HfPdZn$_2$ in F$\bar{4}$3m
functional: PBEsol
cell volume: 247.3 Å³
number of formula units Z: 4

Pb$_2$HfTiO$_6$ in Amm2
functional: SevenNet-0 (machine-learned potential)
cell volume: 278.9 Å³
number of formula units Z: 2

Cs4KLiGa2F12 in R-3m
functional: r²SCAN
cell volume (hexagonal axes): 1054 Å³
number of formula units Z: 3
volume per atom: 17.56 Å³

La3ONS2 in C2/m
functional: r²SCAN
cell volume: 648.2 Å³
number of atoms in the cell: 28
volume per atom: 23.15 Å³

Sr$_3$CaS$_3$O in P4/mmm
functional: HSE06
cell volume (Z = 1): 195.3 Å³

Ni4N in Pm-3m
functional: PBE
cell volume: 51.90 Å³
number of atoms in the cell: 5
volume per atom: 10.38 Å³

Zr3NbC2N2 in P-6m2
functional: r²SCAN
cell volume (8 atoms): 96.55 Å³

Y5NiTe4 in I4/m
functional: HSE06
cell volume: 560.8 Å³
number of atoms in the cell: 20
volume per atom: 28.04 Å³

Sb$_4$TeSe in P$\bar{3}$m1
functional: r2SCAN+D3(BJ)
cell volume: 352.9 Å³
number of formula units Z: 2

Ni$_5$Sn in C2/m
functional: r²SCAN
cell volume (Z = 2): 142.6 Å³

LaZnPS in R-3m
functional: r²SCAN
cell volume (hexagonal axes): 558.8 Å³
number of formula units Z: 6
volume per atom: 23.29 Å³

Ba2N2I in C2/c
functional: PET-OMat-S (machine-learned potential)
cell volume: 564.1 Å³
number of atoms in the cell: 20

Pt3Ni3GeSi2 in Pm
functional: PBEsol
cell volume (Z = 1): 117.0 Å³

β-GaN
functional: GFN1-xTB (tight binding)
cell volume (Z = 4): 103.3 Å³

Pt2Zn4GaSi in P-6m2
functional: r²SCAN
cell volume (Z = 1): 122.7 Å³

GeBi$_2$Te$_4$ in R$\bar{3}$m
functional: rev-vdW-DF2
cell volume (hexagonal axes, Z = 3): 680.8 Å³